1. film of Fm-3m calcium selenide (100) on F-43m TaRuSb(110): r2SCAN+rVV10 W<sub>sep</sub> 0.931 J m⁻², d<sub>min</sub> (film–substrate) 2.83 Å, interfacial dipole shift -1.29 eV